Calculated properties

compound; symmetry; theory; result
TiTa4Cr5; P4/mmm, no. 123; r2SCAN-L; "unit cell volume (Z = 1) 145.6 Å³; volume per atom 14.56 Å³"
ZrTi3Si4; Pm; DFT-PBEsol; "unit cell volume 122.1 Å³; number of formula units Z 1; volume per atom 15.26 Å³"
Cs2PtZnBi2; P-4m2, no. 115; r2SCAN+rVV10; "unit cell volume 207.8 Å³; number of atoms in the cell 6"
Au3In4Sn; P4mm; PBE+D3(BJ); "unit cell volume 175.5 Å³; number of formula units Z 1"